r2SCAN+rVV10 run on Lu2CAt2 [P-3m1, trigonal], T/K = 600 finished: cubic forces at classical thermal displacements percent of harmonic = 23, four phonon percent of heat carrying phonons scattering = 10, tunnelling percent of conductivity = 7
DFT-r2SCAN run on D019 MoCo3, T/K = 300 finished: cubic forces at classical thermal displacements percent of harmonic = 13, four phonon percent of heat carrying phonons scattering = 9, tunnelling percent of conductivity = 1
DFT-r2SCAN run on YCuSe2 [P3m1, trigonal], T/K = 300 finished: cubic forces at classical thermal displacements percent of harmonic = 22, four phonon percent of heat carrying phonons scattering = 10, tunnelling percent of conductivity = 4
DFT-r2SCAN run on Cs3GdSb2O6 [P-3m1, trigonal], T/K = 300 finished: cubic forces at classical thermal displacements percent of harmonic = 21, four phonon percent of heat carrying phonons scattering = 11, tunnelling percent of conductivity = 6
r2SCAN+rVV10 run on La3AuGeSe7 [P63, hexagonal], T/K = 600 finished: cubic forces at classical thermal displacements percent of harmonic = 27, four phonon percent of heat carrying phonons scattering = 10, tunnelling percent of conductivity = 25
DFT-r2SCAN run on Nb2FeNiSn2 [I-42d, tetragonal], T/K = 600 finished: cubic forces at classical thermal displacements percent of harmonic = 17, four phonon percent of heat carrying phonons scattering = 6, tunnelling percent of conductivity = 5
r2SCAN+rVV10 run on Th3Sb4 [I-43d], at 600 K finished: cubic forces at classical thermal displacements percent of harmonic = 22, four phonon percent of heat carrying phonons scattering = 9, tunnelling percent of conductivity = 13
DFT-r2SCAN run on KCuO [I4/mmm, tetragonal], T/K = 300 finished: cubic forces at classical thermal displacements percent of harmonic = 26, four phonon percent of heat carrying phonons scattering = 10, tunnelling percent of conductivity = 6
DFT-r2SCAN run on ordered Mg0.5Zn0.5S [P3m1, trigonal], T/K = 600 finished: cubic forces at classical thermal displacements percent of harmonic = 30, four phonon percent of heat carrying phonons scattering = 19, tunnelling percent of conductivity = 2
r2SCAN+U run on CrGeWO6 [P42nm, tetragonal], T/K = 300 finished: cubic forces at classical thermal displacements percent of harmonic = 12, four phonon percent of heat carrying phonons scattering = 2, tunnelling percent of conductivity = 1
r2SCAN+rVV10 run on YPaS4 [C2/m, monoclinic], T/K = 600 finished: cubic forces at classical thermal displacements percent of harmonic = 25, four phonon percent of heat carrying phonons scattering = 19, tunnelling percent of conductivity = 3
DFT-r2SCAN run on SrPdWO6 [P312, trigonal], T/K = 300 finished: cubic forces at classical thermal displacements percent of harmonic = 16, four phonon percent of heat carrying phonons scattering = 5, tunnelling percent of conductivity = 4
DFT-r2SCAN run on zircon-type lutetium arsenate, T/K = 300 finished: cubic forces at classical thermal displacements percent of harmonic = 14, four phonon percent of heat carrying phonons scattering = 5, tunnelling percent of conductivity = 3
DFT-r2SCAN run on CdAlIO6 [P-31c], at 600 K finished: cubic forces at classical thermal displacements percent of harmonic = 17, four phonon percent of heat carrying phonons scattering = 10, tunnelling percent of conductivity = 10
r2SCAN+U run on LaNiTeO6 [C2, monoclinic], T/K = 600 finished: cubic forces at classical thermal displacements percent of harmonic = 20, four phonon percent of heat carrying phonons scattering = 8, tunnelling percent of conductivity = 12
DFT-r2SCAN run on Cu3SbSe4 [I-42m, tetragonal], T/K = 300 finished: cubic forces at classical thermal displacements percent of harmonic = 26, four phonon percent of heat carrying phonons scattering = 15, tunnelling percent of conductivity = 3